Calculated properties

Within DFT-PBEsol, GeGa2O4 (space group Ama2) ((010)-plane biaxial strain: +2%) is found to have a lowest q = 0 optical phonon frequency ν_opt (minus sign if imaginary) of 40.28 cm^-1, an average high-frequency dielectric constant of 3.903 and a polarization-averaged long-wavelength refractive index of 1.976.

Within DFT-r2SCAN, Ti2CrSi6 (space group C222) is found to have a shear modulus of elasticity of 140 GPa, an E-modulus of 328 GPa, a Poisson ratio (ν) of 0.17, a density ρ of 4.43 g/cm³, an incompressibility K of 166 GPa and an elastic anisotropy index Aᵁ of 0.14.

Within DFT-r2SCAN, CrPd12Cu6 (space group R-3) is found to have a V/N of 13.9 Å^3/atom.

BaAu (space group Pnma) was studied in DFT-r2SCAN, where its volume-specific absorption cross-section σ_abs/V of a small sphere in H₂O (400–700 nm) equals 33 μm²/μm³ and its volume-specific absorption cross-section σ_abs/V of a small sphere in H₂O (700–1350 nm) equals 8.6 μm²/μm³.

Within DFT-r2SCAN, a ScHf3Si4(001) slab (space group Pm) (outermost layer a half layer of Sc, subsurface Si) is found to have a work function Φ of 3.40 eV.

YScIn2O6 (space group R3) was studied in DFT-r2SCAN, where its convex hull distance ΔE_hull equals 58 meV/atom, its E_coh per atom equals 5.80 eV per atom and its density ρ equals 5.89 g/cm³.

NbP2Se7 (space group Pmc21) was studied in r2SCAN+rVV10, where its magnetization M equals 0.00 μ_B/atom.

Sr2MnAs2 (space group Cmc21) was studied in DFT-HSE06, where its calculated minimum vertical gap between the valence and conduction bands equals 1.88 eV.